r2SCAN meta-GGA predicts that Ag8Al2Sn (space group C2/m) has an electrons per atom (filled shells, Ag 4d) of 9.8, a band centre from the Fermi level (filled shells, Ag 4d) of -5.31 eV, an electrons per atom (filled shells, Al 3p) of 2.6, a band centre from the Fermi level (filled shells, Al 3p) of -3.66 eV, an electrons per atom (filled shells, Sn 5s) of 1.6 and a band centre from the Fermi level (filled shells, Sn 5s) of -7.57 eV.
r2SCAN meta-GGA predicts that MnScInS3 (space group Cmcm) has a log moment slope with log volume of -0.02 and a hydrostatic bulk modulus of 21.4 GPa.
r2SCAN+rVV10 gives C8H12NNaO10 (space group P-1) a hole mass (at 3° from a) of 7.0 m_e.
r2SCAN meta-GGA gives La4PtIn12 (space group Im-3m) a density of 8.01 g/cm³, an energy above competing phases of 3 meV/atom, a cohesive energy of 3.60 eV/atom and a states at Fermi level of 0.24 per eV per atom.
r2SCAN+rVV10 and HSE06 gives Ni(SCN)2 (space group C2/m) a highest polar longitudinal frequency of 2214 cm-1.
r2SCAN meta-GGA predicts that Ni2PtIn (space group P4/mmm) (remark: metallic, and in good metals electrons carry most of the heat) has a bulk over shear modulus of 2.41, a longitudinal sound speed of 4.74 km/s, a transverse sound speed of 2.45 km/s, a mean sound speed of 2.74 km/s, a Debye temperature of 339 K and a minimum lattice thermal conductivity of 0.93 W/(m K).
r2SCAN meta-GGA gives CaPt2Al (space group P63/mmc) a mean Bader basin volume (Ca) of 13.0 Å³, a mean Bader basin volume (Pt) of 28.2 Å³ and a mean Bader basin volume (Al) of 7.6 Å³.
r2SCAN meta-GGA gives Pd6Zn2B (space group Fm-3m) a permittivity at 633 nm (ε1) of -13 and a permittivity at 633 nm (ε2) of 28.
DFT (PBEsol) gives ScTaAl4 (space group F-43m) a bulk modulus of 124 GPa.
r2SCAN+U gives BaFe2O4 (space group Cmc21) a hole mass (along a) of 5.5 m_e, a hole mass (along c) of 28 m_e and a hole mass (along b) of 39 m_e.
HSE06 hybrid DFT predicts that the Al_{La}–H_{i} pair in A-type La2O3 has a metastable transition level above valence band (+1/0) of 4.70 eV, a metastable transition level below conduction band (+1/0) of 0.61 eV, a metastable transition level above valence band (0/-1) of 2.53 eV and a metastable transition level below conduction band (0/-1) of 2.78 eV.
r2SCAN meta-GGA gives Pt3V2S8 (space group Pbam) an elastic constant (C11) of 50.2 GPa, an elastic constant (C12) of 20.1 GPa, an elastic constant (C13) of 14.8 GPa, an elastic constant (C22) of 65.4 GPa, an elastic constant (C23) of 18.0 GPa and an elastic constant (C33) of 156 GPa.
optB88-vdW gives the I_{Se} defect (site 1 of 3) in Pt5S5Se3Te2 (space group P3m1) (1 in 9) a substitution energy of 0.39 eV.
r2SCAN meta-GGA predicts that RhPdBi (space group P4/nmm) has a states at Fermi level with spin-orbit coupling of 0.28 per eV per atom.
r2SCAN meta-GGA gives Y12Co6Pd (space group Im-3) a calculated band gap of 0.00 eV.
Boltzmann equation in PET-MAD, on a structure that the potential relaxed and DFT didn't predicts that HgGa2SnP4 (space group I-4) (temperature: 300, grain: 50) has a share of the lattice thermal conductivity that is tunnelling between modes at 300 K by the Boltzmann equation in a learned potential of 0.72 %, a share of the heat-carrying phonons' scattering that is by four-phonon collisions at 300 K by the Boltzmann equation in a learned potential of 15.9 %, a free path beyond which half of the heat is carried at 300 K by the Boltzmann equation in a learned potential of 127.6 nm, a lattice thermal conductivity along a at 300 K by the Boltzmann equation in a learned potential of 10.62 W/(m K), a lattice thermal conductivity along b at 300 K by the Boltzmann equation in a learned potential of 10.62 W/(m K) and a lattice thermal conductivity along c at 300 K by the Boltzmann equation in a learned potential of 8.64 W/(m K).
r2SCAN meta-GGA gives Mg3Pt4Al (space group P4/mmm) an interband ε2 (3 eV) of 11 and an interband ε2 (5 eV) of 5.0.
r2SCAN meta-GGA gives RuOs2Al2Ge3 (space group P-4n2) (temperature: 300) a lattice thermal conductivity along c at 300 K by the Boltzmann equation in r2SCAN of 0.86 W/(m K).
r2SCAN meta-GGA gives RbLaIn2Cl6 (space group R3) (remark: without LO-TO splitting) a highest zone-center phonon frequency of 243 cm⁻¹.
r2SCAN+U+rVV10 gives Fr2MnBr5 (space group I4mm) an electron mass (in the ab plane) of 2.0 m_e.
Boltzmann equation in r2SCAN+U predicts that Cu5(AsO4)3 (space group C2/c) (temperature: 300) (remark: without scattering by spins) has a mean lattice thermal conductivity at 300 K by the Boltzmann equation in r2SCAN+U of 2.03 W/(m K), a lattice thermal conductivity in its worst direction at 300 K by the Boltzmann equation in r2SCAN+U of 0.94 W/(m K) and a ratio of the best direction's lattice thermal conductivity to the worst's at 300 K by the Boltzmann equation in r2SCAN+U of 3.19.
DFT-LDA predicts that Cs3Au2Cl (space group Immm) has a mean electron effective mass of 0.49 electron masses.
r2SCAN+SOC gives AuCuGa2TeSe3 (space group Cm) a calculated band gap of 0.17 eV.
r2SCAN meta-GGA predicts that W2Si (space group Fddd) has a shear modulus of 162 GPa and a Young's modulus of 412 GPa.